DFT results

tin monophosphide (SnP) (P-3m1) / r²SCAN+rVV10 / states at Fermi level with spin-orbit coupling: 0.20 per eV per atom
tetragonal dimolybdenum boride / r2SCAN meta-GGA (remark: has imaginary modes; without LO-TO splitting) / top optical phonon: 575 cm⁻¹
La₂AgCuSi₂ (P-6m2) / MACE-MPA-0 (machine-learned potential) / bulk modulus: 66 GPa
Ni2P2Se3S3 (P1), (112) surface, ending in S (out of PS) over Se, Ni, P (out of PS) and Se, from the bulk band edges / HSE06 hybrid DFT / surface ionization energy: 6.5 eV
lanthanum calcium oxyborate (Ca₄LaO(BO₃)₃) (Cm) / PBE0 / bulk modulus: 100 GPa
Sr₈Ca (I4/mmm) / r2SCAN meta-GGA / mean Bader charge (Sr): 0.16 e / mean Bader charge (Ca): -1.26 e
glassy Al₂O₃, europium substituting for aluminum, arithmetic mean over sites / HSE06 hybrid DFT (remark: this method missed its lab check; a learned potential made the glass; only 2 of 6 sites gave a value) / vertical level above valence band (charge +1 to 0): 2.57 eV / vertical level below conduction band (charge +1 to 0): 2.86 eV
LaRuSi₃ (I4mm) / anisotropic Eliashberg theory in r²SCAN / superconducting temperature by anisotropic Eliashberg theory in r2SCAN, with any correction for spin-orbit coupling: 1.3 K